First-principles data

With r2SCAN, we obtain for rhombohedral lithium titanium sulfide (Li2TiS3) (R-3) a ρ of 2.68 g/cm^3, an E_compound − E_competing phases of 7 meV per atom and a cohesive energy E_c of 4.33 eV/atom.

Calculations on monoclinic scandium uranium oxide (ScUO4) (P2_1/c) with HSE06 yield a maximum absolute site-projected moment within U spheres of 0.87 μB.

Calculations on the (02-21) surface plane of rhombohedral copper germanate (R-3) (Cu-terminated, with O (out of CuO2), O (out of GeO2), O (out of GeO), Ge (out of GeO), GeO (out of GeO2), O, CuO (out of CuO2), Cu, O, O and GeO beneath) with r2SCAN yield a γ_surf of 0.94 J/m2.

Calculations on orthorhombic hafnium aluminum nitride (Hf2AlN) (Immm) with SevenNet-l3i5 (machine-learned potential) yield a minimum optical phonon frequency ω_min at the Γ point (imaginary modes negative) of 108.5 cm^-1.